DFT results

[dielectric-dependent PBE0] amorphous Ti0.8Hf0.2O2 on 4H-SiC (remark: a learned potential made the glass): computed insulator gap = 4.81 eV
[dielectric-dependent PBE0] amorphous Y0.6Si0.4O1.7 on Ga2AsP (remark: a learned potential made the glass; this method failed its lab check): computed insulator gap = 6.907 eV
[dielectric-dependent PBE0] amorphous Hf1O1.71N0.19 on 4H-SiC (remark: a learned potential made the glass): computed insulator gap = 5.296 eV
[dielectric-dependent PBE0] amorphous Ta2O5 on InGaAs2 (remark: a learned potential made the glass; this method failed its lab check): computed insulator gap = 5.679 eV
[dielectric-dependent PBE0] amorphous In0.5Mg0.5O0.76N0.33 on GaN (remark: a learned potential made the glass): computed insulator gap = 2.050 eV
[dielectric-dependent PBE0] Ge/amorphous Be0.5Si0.5O1.09N0.27 interface (remark: a learned potential made the glass; this method failed its lab check): computed insulator gap = 7.398 eV
[dielectric-dependent PBE0] Si3Ge/amorphous Si0.9Al0.1O1.42N0.35 interface (remark: a learned potential made the glass; this method failed its lab check): computed insulator gap = 7.212 eV
[dielectric-dependent PBE0] amorphous Ba0.8Ti0.2O1.2 on 4H-SiC (remark: a learned potential made the glass): computed insulator gap = 4.646 eV
[dielectric-dependent PBE0] amorphous Al0.7Ga0.3O1.5 on Ge (remark: a learned potential made the glass; this method failed its lab check): computed insulator gap = 6.209 eV
[dielectric-dependent PBE0] amorphous AlHoO3 on monolayer MoSe2 (remark: a learned potential made the glass; this method failed its lab check; 4f levels left out): computed insulator gap = 6.370 eV
[dielectric-dependent PBE0] 4H-SiC/amorphous Sc0.7Ga0.3O1.5 interface (remark: a learned potential made the glass): computed insulator gap = 5.709 eV
[dielectric-dependent PBE0] amorphous Dy0.9Zr0.1O1.55 on InSb (remark: a learned potential made the glass; this method failed its lab check; 4f levels left out): computed insulator gap = 5.340 eV
[dielectric-dependent PBE0] MoS2 monolayer/amorphous Y0.8Ga0.2O1.5 interface (remark: a learned potential made the glass; this method failed its lab check): computed insulator gap = 5.534 eV
[dielectric-dependent PBE0] 4H-SiC/amorphous Er0.5Ga0.5O0.91N0.39 interface (remark: a learned potential made the glass; 4f levels left out): computed insulator gap = 3.720 eV
[dielectric-dependent PBE0] SiGe/amorphous Zr0.7Si0.3O2 interface (remark: a learned potential made the glass; this method failed its lab check): computed insulator gap = 6.224 eV
[dielectric-dependent PBE0] GaN/amorphous Si0.8B0.2O1.38N0.35 interface (remark: a learned potential made the glass): computed insulator gap = 8.28 eV